DFT results

## Na$_3$YBr$_6$ in P2$_1$/c, no. 14
diffusion Monte Carlo on cohesion (with LDA's fixed nodes) results
E$_{coh}$ (DMC): 3.59 eV/atom

## Rb$_3$Pr$_3$P$_4$S$_{16}$ in P$\bar{1}$, no. 2, $\mathrm{Cl_{S}}$, site 2i at 0.27 0.08 0.7
r²SCAN+rVV10 with HSE06 band edges results
N$_{unpaired}$ (q = +1): 0.00
N$_{unpaired}$ (q = 0): 1
N$_{unpaired}$ (q = -1): 0.00